Computed values

## In3CuLa in No. 107
PET-OMAD-S (machine-learned potential) results
unit-cell volume: 232.6 Å³
number of atoms in the cell: 10
volume per atom: 23.26 Å³